| Crystal | Symmetry | Case | Theory | Result | experiment |
|---|---|---|---|---|---|
| HfNbTe4 | P-3m1 | - | r2SCAN+rVV10 | volume 28.9 Å³/atom | - |
| CuHgGeF6 | C2 | - | HSE | sizes of the largest moments within atomic spheres (Cu) 0.62 μB | - |
| PrLuO3 perovskite | - | - | r²SCAN | mean on site force constant (Pr) 201 N/m; mean on site force constant (Lu) 263 N/m; mean on site force constant (O) 156 N/m | - |
| Na2BeGeO4 | P21/c | - | r²SCAN | energy above hull 0.0 meV/atom; cohesive energy 4.86 eV/atom; density 3.50 g/cm³ | - |
| In3Al2Sb3As2 | Cm | 1 GPa | vdW-DF-C09 | theoretical smallest direct gap 0.164 eV | - |
| RbAgAl2Br8 | P-3 | - | r2SCAN+rVV10 | energy above hull 0.0 meV/atom; cohesive energy 3.24 eV/atom; density 3.97 g/cm³ | - |
| MoFeNi6 | P4/mmm | - | r²SCAN | unscreened plasma energy of free electrons 3.04 eV; least unscreened plasma energy over polarisations 2.90 eV; plasmonic quality −ε1/ε2 at 633 nm 0.23; sunlight absorbed by an opaque piece 33 %; daylight through a 10 nm film 11 %; width of hyperbolic range 0.00 eV | - |
| BaAuSn | Imm2 | - | r²SCAN | shear modulus 25.8 GPa; Young's modulus 65.5 GPa; Poisson ratio 0.27; density 8.53 g/cm³; hydrostatic bulk modulus 46.1 GPa; universal anisotropy index 0.38 | - |
| HfIrAl5 | P4/mmm | - | r²SCAN | resistivity times mean free path along worst axis 22.9 ×10⁻¹⁶ Ω m² | - |
| Mg3Si4O10(OH)2 | P-1 | electrons | r2SCAN+SOC | Seebeck coefficient at 300 K (doping 1e+18 per cm³) -403 μV/K; Seebeck coefficient at 300 K (doping 1e+19 per cm³) -212 μV/K; Seebeck coefficient at 300 K (doping 1e+20 per cm³) -67 μV/K | - |
| Li2FePuO6 | R3 | - | r2SCAN+U | other spins edge below the valence band top 0.29 eV; other spins edge above the conduction band bottom 0.42 eV | - |
| LaCoAl | C2/m | - | r²SCAN | volume 20.2 Å³/atom | - |
| HfNb2Sb | Cmcm | - | r²SCAN | electrons per atom (filled shells, Sb 5p) 3.5; band centre from the Fermi level (filled shells, Sb 5p) -4.19 eV | - |
| NiNb2O6 | Pbcn | - | BLYP | theoretical least direct gap 1.32 eV | band gap 2.2 eV (columbite-type orthorhombic) |
| Mg3Pt4Ga4 | Immm | - | r²SCAN | interband ε2 (3 eV) 8.4; interband ε2 (5 eV) 7.0 | - |
| Hf2GaC | R3m | - | r²SCAN | interband ε2 (0.5 eV) 37; interband ε2 (0.75 eV) 38; interband ε2 (1 eV) 25; interband ε2 (1.25 eV) 16; interband ε2 (1.5 eV) 18; interband ε2 (2 eV) 15 | - |
| Y3Au2Si4 | C2/m | - | r²SCAN | shear modulus 63.3 GPa; Young's modulus 159 GPa; Poisson ratio 0.25; density 7.07 g/cm³; hydrostatic bulk modulus 103 GPa; universal anisotropy index 0.25 | - |
| Hf3PdAl3Si2 | P-62m | - | r²SCAN | mean Bader charge (Hf) 1.37 e; mean Bader charge (Pd) -3.21 e; mean Bader charge (Al) 1.43 e; mean Bader charge (Si) -2.60 e | - |
| BaY2Si2O7F2 | P-1 | V_Ba defect | r2SCAN with HSE06 band edges | emission width at 300 K (electron capture at charge -1) 0.75 eV | - |
| Sr2Pd4InGa3 | P-4m2 | - | r²SCAN | reflectance (450 nm) 56 %; reflectance (550 nm) 71 %; reflectance (633 nm) 74 %; reflectance (650 nm) 75 % | - |
| HgSb2Se2Cl2 | C2/m | +2.4% biaxial strain in the (001) plane, other dimensions held | GGA-PBEsol | lowest optical phonon at the zone centre (negative if imaginary) 14.59 cm⁻¹ | - |
| cubic HfO2(111)/trigonal La2O3(0001) junction | - | - | r2SCAN+rVV10 | work of separation 1.19 J/m²; shortest distance across 2.01 Å; interface dipole 0.42 eV | - |
| RuSbP | Pmn21 | - | r²SCAN | electron mass (along b) 0.45 m_e; electron mass (along a) 0.91 m_e; electron mass (along c) 2.1 m_e | - |
| Ni3AuC | Pm-3m | - | r²SCAN | theoretical band gap with spin-orbit coupling 0.00 eV | - |